## rock salt lithium iodide, ε_[001] = +2%, uniaxial
PBE0 results
calculated minimum direct band gap: 6.034 eV
lab value: unstrained LiI (rock salt, Fm-3m): band gap 6.1 eV (mostly low-temperature values)

## cubic potassium antimonide
DFT-PBEsol results
remark: without LO-TO splitting
highest phonon wavenumber at q = 0 (without LO–TO splitting): 119 1/cm

## SnRhPa (space group No. 216)
PBEsol, Reuss's bound at 300 K results
B_R (300 K, PBEsol): 131.8 GPa

## wurtzite zinc sulfide (space group No. 186), (0001) plane strained biaxially by -0.8%
Stillinger-Weber (force field) results
energy relative to the unstrained structure: 0.892 meV per atom
direction-averaged in-plane stress σ_ip (positive for tension): -0.949 GPa